Calculated properties

La₄GeBi₂ (I4̄2d) was studied in r2SCAN+rVV10, where its resistivity–mean free path product along the worst axis equals 61.9 ×10⁻¹⁶ Ω m² and its transport spin polarization P_t equals 28 %.